Simulation summary

| Compound | Space group | Functional | Result |
|---|---|---|---|
| RbLiPuBr5 | No. 15 | r2SCAN+rVV10 | site moments (Pu) 4.80 μB |
| Ba2TiS4 | No. 11 | r2SCAN+rVV10 | energy above hull 0.0 meV/atom; cohesive energy 5.23 eV/atom; density 3.84 g/cm³ |